Simulation summary

r²SCAN predicts that monoclinic TaMn4S8 [C2/m, monoclinic] (remark: the magnetic order is undecided) has a total magnetic moment per formula unit of 1.00 μB.
r²SCAN predicts that triclinic Zn15MnGe16As24P8 [P1, triclinic] has a total magnetic moment per formula unit of 0.00 μB.
r²SCAN predicts that orthorhombic SnPtBa [Pnma, orthorhombic] has a total magnetic moment per formula unit of 0.00 μB.
r2SCAN+D4 gives rhombohedral Ga9Sb7Se9 [R3, rhombohedral] a total magnetic moment per formula unit of 0.00 μB.
HSE06+D3 gives monoclinic Ti2SeS2 [C2/m, monoclinic] (remark: the magnetic order is undecided) a total magnetic moment per formula unit of 0.04 μB.
r²SCAN gives rhombohedral ZrEuAs2 [R-3m, rhombohedral] a total magnetic moment per formula unit of 0.00 μB.
r²SCAN gives monoclinic Ag2CuHf [P2_1/m, monoclinic] (remark: the magnetic order is undecided) a total magnetic moment per formula unit of 0.07 μB.
r²SCAN gives monoclinic Hf3Mg2Li2N6 [C2/m, monoclinic] a total magnetic moment per formula unit of 0.00 μB.
r²SCAN predicts that AuRuF6 [P-1] has a total magnetic moment per formula unit of 0.00 μB.
r2SCAN+U+rVV10 gives CrSnSeO4 [P1] a total magnetic moment per formula unit of 0.55 μB.
PBEsol+SOC gives La6AlCrO2 [Fm-3m] (remark: another spin order may be lower) a total magnetic moment per formula unit of 4.07 μB.
HSE06 predicts that tetragonal Fe2YGeSi [I4mm, tetragonal] has a total magnetic moment per formula unit of 2.53 μB.
r²SCAN gives monoclinic PtSc5 [C2/m, monoclinic] a total magnetic moment per formula unit of 1.21 μB.
PBEsol gives ZrCrN2 [P-6m2] (remark: not the ground state) a total magnetic moment per formula unit of 2.87 μB.
r2SCAN+U predicts that Ti2Nb6O11 [C2/m] has a total magnetic moment per formula unit of 0.00 μB.
r2SCAN+U+rVV10 gives triclinic TaMnO4 [P-1, triclinic] a total magnetic moment per formula unit of 0.00 μB.
r2SCAN+rVV10 predicts that Cu3I2Cl [P-3m1] has a total magnetic moment per formula unit of 0.00 μB.
r²SCAN predicts that inverse Heusler CoFe2Ti has a total magnetic moment per formula unit of 5.07 μB.
r²SCAN gives tetragonal Bi2DyO4Br [P4/mmm, tetragonal] (remark: 4f moments left out) a total magnetic moment per formula unit of 0.00 μB.
r2SCAN+rVV10 gives orthorhombic NaZnCrO5H [P2_12_12_1, orthorhombic] a total magnetic moment per formula unit of 0.00 μB.
HSE06 predicts that trigonal MnNaRb2H6 [P-3m1, trigonal] (remark: another spin order may be lower) has a total magnetic moment per formula unit of 2.0 μB.
PBE+D2 predicts that Ti2MnFe [P4/mmm] has a total magnetic moment per formula unit of 0.55 μB.
rSCAN predicts that antiperovskite CuFe3N has a total magnetic moment per formula unit of 7.98 μB.
r²SCAN gives orthorhombic ReTlO3 [Cmcm, orthorhombic] a total magnetic moment per formula unit of 0.00 μB.